Simulation summary

At the r2SCAN50 level, magnesium germanium nitride (MgGeN2) (R3m) shows a unit-cell volume (hexagonal axes, 12 atoms) of 137.3 Å³.

According to rVV10, orthorhombic germanium selenide has a volume of the conventional unit cell of 200.3 Å³, a number of atoms in the cell of 8 and a volume per atom of 25.04 Å³.